Within MACE-MPA-0 (machine-learned potential), chromium platinum nitride (Cr3PtN) in #115 (remark: doubtful) is found to have a cell volume V of 56.07 Å³ and a number of atoms in the cell of 5.

Within GGA-PBE, Eu3(PO4)2 in #166 is found to have a cell volume V (hexagonal axes, Z = 3) of 1170 Å³.

platinum bismuth sulfide (PtBiS) in #198 was studied in r²SCAN, where its cell volume V equals 256.7 Å³ and its number of atoms in the cell equals 12.

Within MACE-MPA-0 (machine-learned potential), the W-Ni-Co compound WNi2Co in #40 is found to have a cell volume V of 188.7 Å³, a number of atoms in the cell of 16 and a volume per atom of 11.79 Å³.

Within r²SCAN, Rb6K12Tm5IrV12O48 in #162 is found to have a cell volume V of 1348 Å³ and a number of formula units Z of 1.

Within GGA-PBEsol, B6P2AsSb3 in #156 is found to have a cell volume V of 179.8 Å³ and a number of formula units Z of 1.

Within PBE+D3(BJ), Mg2SSe in #115 is found to have a cell volume V of 95.89 Å³, a number of formula units Z of 1 and a volume per atom of 23.97 Å³.

Ga2NAs in #6 was studied in GGA-PBEsol, where its cell volume V equals 264.2 Å³ and its number of formula units Z equals 4.